{"formula": "LiBiB2O5", "sg": "C2/c", "xc": "DFT-r2SCAN", "electrons per atom (filled shells, Bi 6s)": 1.8, "band centre from the valence band top (filled shells, Bi 6s) [eV]": -7.95, "electrons per atom (filled shells, Bi 6p)": 1.3, "band centre from the valence band top (filled shells, Bi 6p) [eV]": -3.54, "electrons per atom (filled shells, B 2p)": 1.1, "band centre from the valence band top (filled shells, B 2p) [eV]": -4.80}
{"formula": "Y3CoGaS7", "sg": "P63", "case": "no spin", "xc": "SOGGA", "remark": "doubtful: it includes the strain energy of another functional's geometry", "energy relative to the ferromagnetic start [meV per Co atom]": -244.5}
{"formula": "CaCoPdGe2(100) surface", "sg": "I-4m2", "case": "thickness t = 8.1 Å", "xc": "DFT-PBEsol", "mean distance to the nearest neighbour [Å]": 2.474, "distance between the film's outermost nuclei [Å]": 6.352, "shortest distance between two atoms [Å]": 2.304}
{"formula": "hexagonal perovskite Ba5Nb4O15", "case": "Sc_Nb (3-fold site), 1 in every 4 substituted", "xc": "DFT (LDA)", "remark": "doubtful: it includes the strain energy of another functional's geometry", "substitution energy [eV]": 3.85}
{"formula": "VFe2Si", "sg": "Fm-3m", "case": "7.5 GPa", "xc": "DFT (LDA)", "remark": "without LO-TO splitting", "top optical phonon [cm⁻¹]": 387}
{"formula": "Ti4GeN2", "sg": "Cmcm", "xc": "r2SCAN with the coupling to phonons", "Sommerfeld coefficient γ in r2SCAN [mJ/(mol K²)]": 9.48}
{"formula": "CaCo4O8", "sg": "C2/m", "xc": "r2SCAN+U", "energy of formation [eV per atom]": -1.45}
{"formula": "Ba8NSe3S3", "sg": "R-3m", "xc": "r2SCAN+rVV10", "field gradient Vzz (S) [×10²¹ V/m²]": 0.25, "field gradient's asymmetry (S)": 0.70, "quadrupole coupling size (S) [MHz]": 0.413, "highest NQR line (S) [MHz]": 0.223}
{"formula": "L10 PtZn", "sg": "P4/mmm", "xc": "DFT-r2SCAN", "resistivity times mean free path along worst axis [×10⁻¹⁶ Ω m²]": 16.1}
{"formula": "Cs2LiCuH4", "sg": "Fddd", "xc": "DFT-r2SCAN", "r2SCAN gap without the coupling [eV]": 2.33}
{"formula": "IrPt5Zn6", "sg": "P2/m", "xc": "DFT-r2SCAN", "nearest neighbours (Ir–Zn) [Å]": 2.62, "nearest neighbours (Pt–Zn) [Å]": 2.64}
{"formula": "Mg2Ir4In2B", "sg": "I4/mmm", "xc": "DFT-r2SCAN", "unscreened plasma energy of free electrons [eV]": 5.40, "least unscreened plasma energy over polarisations [eV]": 4.82, "lowest plasmon [eV]": 15.03, "sunlight absorbed by an opaque piece [%]": 46, "daylight through a 10 nm film [%]": 30, "width of hyperbolic range [eV]": 0.00}
{"formula": "YNi", "sg": "Cmcm", "xc": "DFT-r2SCAN", "permittivity at 633 nm (ε1)": -6.3, "permittivity at 633 nm (ε2)": 20}
{"formula": "LiOH (001)/BeTe (100) junction", "xc": "r2SCAN+rVV10", "work of separation [J/m²]": 0.662, "shortest distance across [Å]": 1.63, "interface dipole [eV]": -3.59}
{"formula": "Cd4S2SeTe", "sg": "R3m", "xc": "PET-OMAD-S (machine-learned potential)", "remark": "without LO-TO splitting", "top optical phonon [cm⁻¹]": 287}
{"formula": "MgAl2VO6", "sg": "P1", "case": "calculated at 600 K", "xc": "r2SCAN+U", "median free path (heat carriers) [nm]": 17, "median speed (heat carriers) [km/s]": 5.2, "median lifetime (heat carriers) [ps]": 2.6}